{"compound": "Mg6Hf2ZrIn3", "space_group": "C2/m", "method": "LDA", "remark": "doubtful: it includes the strain energy of another functional's geometry", "enthalpy of mixing ΔH_mix from the P4/mmm end members Mg2HfIn and Mg2ZrIn [meV atom⁻¹]": 0.049}
{"compound": "KGdHgSe3", "space_group": "Cmcm", "method": "r2SCAN+rVV10", "calculated electronic band gap [eV]": 1.7}